DFT results

Within r²SCAN, SrTiF5 (P212121, #19) is found to have a conventional cell volume of 384.7 Å³, a number of formula units Z of 4 and a volume per atom of 13.74 Å³.
Within r²SCAN, Zr2Si3C3Sn2 (P3m1, #156) is found to have a unit-cell volume (10 atoms) of 165.4 Å³ and a volume per atom of 16.54 Å³.
Within r²SCAN+rVV10, CaYInBr6 (P-31c) is found to have a unit-cell volume (Z = 2) of 635.9 Å³.
α-NaNH2 (Fddd) was studied in r²SCAN, where its volume of the conventional unit cell (64 atoms) equals 719.4 Å³.
IrPb2 (Fm-3m, #225) was studied in BLYP, where its unit-cell volume (12 atoms) equals 325.6 Å³.
LiNdOTe (P4/nmm, #129) was studied in r²SCAN+rVV10, where its cell volume (8 atoms) equals 164.9 Å³.
Within r²SCAN+SOC, Zr3VC4 (Cmmm) is found to have a volume of the conventional unit cell of 192.2 Å³, a number of atoms in the cell of 16 and a volume per atom of 12.01 Å³.
LaPt2Sn (P63/mmc, #194) was studied in r²SCAN, where its conventional cell volume equals 177.7 Å³ and its number of atoms in the cell equals 8.
Within r²SCAN, Hf3Sn (Cmcm, #63) is found to have a conventional cell volume (16 atoms) of 342.0 Å³ and a volume per atom of 21.38 Å³.
Within r²SCAN, LaYMnRh2 (Imm2, #44) is found to have a cell volume of 213.5 Å³, a number of formula units Z of 2 and a volume per atom of 21.35 Å³.
Within r²SCAN, Mg2Cd2HgSe5 (Imm2) is found to have a unit cell volume of 558.1 Å³ and a number of formula units Z of 2.
ScCd3Ag4 (Im-3m) was studied in PBE, where its volume of the conventional unit cell (16 atoms) equals 314.5 Å³ and its volume per atom equals 19.65 Å³.
Within r²SCAN, K2TaBr6 (I4/mmm, #139) is found to have a unit cell volume (18 atoms) of 586.8 Å³.
HoIr3B (Pm-3m) was studied in r²SCAN, where its volume of the unit cell equals 73.30 Å³, its number of formula units Z equals 1 and its volume per atom equals 14.66 Å³.
Within PBEsol, Sc2AlN3 (Immm, #71) is found to have a volume of the unit cell of 123.9 Å³ and a number of formula units Z of 2.
Within PBEsol, YAl4N5 (R-3m, #166) is found to have a conventional cell volume (hexagonal axes, 30 atoms) of 283.7 Å³ and a volume per atom of 9.457 Å³.
Within MACE-MPA-0 (machine-learned potential), K2NbRuO6 (Fm-3m, #225) is found to have a unit cell volume of 511.7 Å³, a number of formula units Z of 4 and a volume per atom of 12.79 Å³.
Within r²SCAN, NiAl3Si2O10 (P-1, #2) is found to have a unit cell volume (Z = 2) of 296.3 Å³.
Within SevenNet-0 (machine-learned potential), TiCd2 (P63/mmc, #194) is found to have a unit cell volume (12 atoms) of 240.5 Å³.
Mg3ZnS2Se2 (R3m, #160) was studied in r²SCAN+D3(BJ), where its volume of the conventional unit cell (hexagonal axes) equals 557.0 Å³, its number of formula units Z equals 3 and its volume per atom equals 23.21 Å³.
Within HSE06, ScCr5 (C2/m, #12) is found to have a conventional cell volume (Z = 2) of 150.4 Å³ and a volume per atom of 12.53 Å³.
La3Ag3Al2 (Pmm2, #25) was studied in r²SCAN, where its conventional cell volume (Z = 1) equals 200.7 Å³.
Nb2Sn3Te10 (P-3m1) was studied in rev-vdW-DF2, where its cell volume (15 atoms) equals 450.2 Å³.
ScBa2NbO6 (P4/mmm, #123) was studied in PBE, where its cell volume V equals 142.8 Å³, its number of formula units Z equals 1 and its volume per atom equals 14.28 Å³.